formula  space group  theory  result
Hf3Zr2ScCoBi2  Ama2  GGA-PBEsol  unit cell volume 757.7 Å³; number of atoms in the cell 36
PtI$_{2}$Br$_{2}$  Cmmm, No. 65  r2SCAN+rVV10  cell volume V 299.0 Å³; number of atoms in the cell 10
NaCdOF  P4/mmm, No. 123  r²SCAN  volume of the unit cell 51.04 Å³; number of atoms in the cell 4; volume per atom 12.76 Å³
Ga$_{2}$PbAt$_{6}$  R3, No. 146  r2SCAN+rVV10  volume of the unit cell (hexagonal axes) 1159 Å³; number of atoms in the cell 27; volume per atom 42.91 Å³